DFT results

Formula	Space group	Functional	Remark	Result
Fe2Co4InAl	R-3m	DFT (PBE)	-	unit cell volume (hexagonal axes) 299.4 Å³; number of formula units Z 3
AlGa3Te6	P1	HSE06 hybrid DFT	-	unit cell volume (10 atoms) 324.2 Å³
MgHf3N4	I4/mmm, tetragonal	r2SCAN meta-GGA	-	unit cell volume 180.3 Å³; number of atoms in the cell 16
Zr3AlN	Cmcm, orthorhombic	r2SCAN meta-GGA	-	unit cell volume (Z = 4) 349.8 Å³; volume per atom 17.49 Å³
ordered In0.5Ga0.5Sb	Cm, monoclinic	DFT-LDA	-	unit cell volume 491.1 Å³; number of atoms in the cell 16; volume per atom 30.69 Å³
Pt6GeGa2	P-6, hexagonal	DFT (PBEsol)	-	unit cell volume 136.4 Å³; number of formula units Z 1; volume per atom 15.16 Å³
B1 zirconium(IV) carbide	-	DFT (PBEsol)	-	unit cell volume (Z = 4) 101.8 Å³
CuZn	Pmmn, orthorhombic	HSE06 hybrid DFT	doubtful: it relaxed to a cell whose proportions differ from the given one's by over 8%	unit cell volume 52.53 Å³; number of atoms in the cell 4
Hg4BeSeTe4	R3m, rhombohedral	DFT (PBEsol)	-	unit cell volume (hexagonal axes, Z = 3) 930.1 Å³; volume per atom 31.00 Å³
potassium pentafluorotellurate(IV) (KTeF5)	Pbcm, orthorhombic	r2SCAN meta-GGA	-	unit cell volume 485.0 Å³; number of formula units Z 4; volume per atom 17.32 Å³
Hf2SiN	Immm, orthorhombic	PET-OMat-S (machine-learned potential)	-	unit cell volume 122.5 Å³; number of formula units Z 2
Y2PtSi2	P6_3/mmc, hexagonal	r2SCAN meta-GGA	-	unit cell volume (10 atoms) 212.2 Å³
RbSrMgBr5	C2/c, monoclinic	r2SCAN+rVV10	-	unit cell volume 1194 Å³; number of formula units Z 4
stishovite (SiO2)	P42/mnm	PBEsol+D3(BJ)	-	unit cell volume (Z = 2) 46.79 Å³; volume per atom 7.799 Å³
rock-salt gallium monotelluride	-	DFT (PBEsol)	-	unit cell volume (8 atoms) 195.0 Å³
calcium zirconium trioxide (CaZrO3)	P4/mbm, tetragonal	DFT (PBEsol)	-	unit cell volume (Z = 2) 130.6 Å³
Ba6Y2Al4O15	P2/c, monoclinic	r2SCAN meta-GGA	-	unit cell volume 850.0 Å³; number of formula units Z 2
Mg2Y3In	P-3m1, trigonal	PET-OMat-S (machine-learned potential)	-	unit cell volume 162.0 Å³; number of atoms in the cell 6
In3BP3As	Cm	MACE-MPA-0 (machine-learned potential)	-	unit cell volume (16 atoms) 368.7 Å³; volume per atom 23.05 Å³
LiMgGaO3	Imm2, orthorhombic	HSE06 hybrid DFT	-	unit cell volume (Z = 2) 105.7 Å³; volume per atom 8.810 Å³
calcium titanium trioxide (CaTiO3)	P4mm, tetragonal	DFT (PBEsol)	-	unit cell volume (5 atoms) 58.26 Å³; volume per atom 11.65 Å³
strontium metatantalate (SrTa2O6)	P-31m, trigonal	PET-OMAD-S (machine-learned potential)	-	unit cell volume 128.4 Å³; number of atoms in the cell 9
TaTi2Si6	C222, orthorhombic	r2SCAN meta-GGA	-	unit cell volume (18 atoms) 254.4 Å³
LaRhCu	Pnma, orthorhombic	r2SCAN meta-GGA	-	unit cell volume (12 atoms) 234.5 Å³
IrCu2Al3	Cmmm	PET-OMat-S (machine-learned potential)	-	unit cell volume 161.2 Å³; number of formula units Z 2
Hf4Zn2Cd5	P2/m, monoclinic	DFT (PBEsol)	-	unit cell volume (Z = 1) 212.1 Å³; volume per atom 19.28 Å³
Sc4InC2S	P-6m2	r2SCAN meta-GGA	-	unit cell volume 136.3 Å³; number of atoms in the cell 8
Ni9Ge	R-3m, rhombohedral	r2SCAN meta-GGA	-	unit cell volume (hexagonal axes, Z = 12) 1289 Å³; volume per atom 10.74 Å³
Re11Pd2Al7	P4/mmm, tetragonal	DFT (PBE)	-	unit cell volume 288.8 Å³; number of atoms in the cell 20
MnPtCo3Ni3	Amm2, orthorhombic	PET-OMat-S (machine-learned potential)	-	unit cell volume 188.4 Å³; number of atoms in the cell 16
Rh3Pt	I4/mmm, tetragonal	r2SCAN meta-GGA	-	unit cell volume 112.9 Å³; number of atoms in the cell 8
ScAg3Zn8	P3m1, trigonal	r2SCAN meta-GGA	-	unit cell volume (12 atoms) 185.0 Å³; volume per atom 15.42 Å³